{"compound": "HfZr2Rh6Ga3", "space_group": "Immm", "method": "DFT-PBEsol", "unit cell volume [Å³]": 364.5, "number of atoms in the cell": 24}
{"compound": "SrPt3Ga2", "space_group": "P6/mmm", "method": "DFT-r2SCAN", "unit cell volume [Å³]": 110.2, "number of atoms in the cell": 6}
{"compound": "Pb2RhF8", "space_group": "P-1", "method": "DFT-r2SCAN", "unit cell volume (11 atoms) [Å³]": 175.6}
{"compound": "BaMg3CrO4(PO4)2", "space_group": "P-3", "method": "r²SCAN+rVV10", "unit cell volume [Å³]": 456.8, "number of formula units Z": 2, "volume per atom [Å³]": 12.02}